Calculated properties

formula & symmetry & theory & remark & net magnetic moment μ [μ_B/atom] \\
\hline
CeSeCl & P4/nmm & DFT (PBEsol) & - & 0.3 \\
LiMgPtSb & F-43m & r²SCAN+rVV10 & - & 0.0 \\
Ca2RuO4 & Cmce & DFT (r2SCAN) & - & 0.3 \\
KBa2BiI2 & R-3m & r²SCAN+rVV10 & - & 0.0 \\
Ca2Ge3O8 & R-3m & hybrid DFT (HSE06) & - & 0.0 \\
BaSr5Ca6 & C2/m & DFT (r2SCAN) & - & 0.0 \\
Ti3Pd4Sb4 & Pm & DFT (r2SCAN) & - & 0.0 \\
chalcopyrite ZnSiAs2 & - & r²SCANh & - & 0.0 \\
HfNbBi2 & P2_1/m & r²SCAN+D4 & - & 0.0 \\
TiNiGa & P-62m & DFT (r2SCAN) & the magnetic order is undecided & 0.0 \\
La2BiS & P6_3/mmc & DFT (r2SCAN) & - & 0.0 \\
Rb2Nb(IO3)6 & R-3 & DFT (r2SCAN) & - & 0.0 \\
Cu3Cr(PO4)4 & Pm & DFT (r2SCAN) & - & 0.1 \\
CoNi6Rh2 & C2/m & DFT (r2SCAN) & - & 0.9 \\
MgCd2Cu2O5 & Cm & HISS & not the ground state & 0.2 \\
Rb2U3RuO12 & R-3m & DFT (r2SCAN) & - & 0.0 \\